Simulation summary

* RbGeVI6 (P312, #149): r²SCAN+U+rVV10 total spin moment 2.00 μB/formula unit